Simulation summary

According to CHGNet 0.3.0 (machine-learned potential), Al has a cell volume V (4 atoms) of 66.08 Å³. At the PBEsol level, ordered Sn0.5Ge2.5Pb (Pmm2) shows a cell volume of 227.5 Å³ and a number of atoms in the cell of 8. According to MACE-MPA-0+D3(BJ) (machine-learned potential), Zn4GeSiO8 (I-4) has a cell volume of 335.7 Å³, a number of atoms in the cell of 28 and a volume per atom of 11.99 Å³. According to PBEsol, Rb4AlInGa4 (Imm2) has a volume of the conventional unit cell of 613.8 Å³ and a number of formula units Z of 2. At the r2SCAN level, BiCuOSe (P4/nmm) shows a unit cell volume of 138.6 Å³ and a number of formula units Z of 2. According to PBE, LaSi2TaO8 (I-4) has a volume of the conventional unit cell (Z = 2) of 261.3 Å³. According to PBEsol, GeO2 (Ima2) has a volume of the conventional unit cell of 460.6 Å³ and a number of formula units Z of 8. According to r2SCAN+SOC, PdAl5 (I4/mcm) has a unit cell volume (Z = 4) of 403.2 Å³.